Nd4GeSe3 (I4/mmm); r2SCAN (remark: 4f moments left out); total magnetic moment per formula unit 0.00 μB
tetragonal Mg2GaAsN4 (I-4); r2SCAN; total magnetic moment per formula unit 0.00 μB
orthorhombic Cs2InSb2 (Cmcm); r2SCAN+rVV10; total magnetic moment per formula unit 0.00 μB
monoclinic SrCaSeS3 (C2); HSE06+D3; total magnetic moment per formula unit 0.00 μB